## CaBiGaO5 in C2/c
r²SCAN shifted to the HSE06 gap results
theoretical energy difference ΔE (absorption onset minus band gap): 0.36 eV
direct optical absorption onset E_onset at 10 μm⁻¹: 3.55 eV
optical absorption coefficient for vertical transitions at a wavelength of 589 nm: 0.00 per μm
ideal solar conversion efficiency of a 0.5 micron thick PV cell without phonon-assisted absorption: 3.5 %

## Mn1 Sn1 Te4 Tl2 in I-42m, tetragonal
r²SCAN+rVV10 shifted to the HSE06 gap results
theoretical energy difference ΔE (absorption onset minus band gap): 0.41 eV
direct optical absorption onset E_onset at 10 μm⁻¹: 1.71 eV
optical absorption coefficient for vertical transitions at a wavelength of 589 nm: 23 per μm
ideal solar conversion efficiency of a 0.5 micron thick PV cell without phonon-assisted absorption: 19.7 %

## Ag2 K1 Na3 P2 in Pm, monoclinic
r²SCAN shifted to the HSE06 gap results
theoretical energy difference ΔE (absorption onset minus band gap): 0.48 eV
direct optical absorption onset E_onset at 10 μm⁻¹: 1.94 eV
ideal solar conversion efficiency of a 0.5 micron thick PV cell without phonon-assisted absorption: 20.0 %

## Nb1 Po1 Rb3 Se3 in R3m, rhombohedral
r²SCAN+rVV10 shifted to the HSE06 gap results
theoretical energy difference ΔE (absorption onset minus band gap): 0.00 eV
direct optical absorption onset E_onset at 10 μm⁻¹: 2.62 eV
optical absorption coefficient for vertical transitions at a wavelength of 589 nm: 0.00 per μm
ideal solar conversion efficiency of a 0.5 micron thick PV cell without phonon-assisted absorption: 13.5 %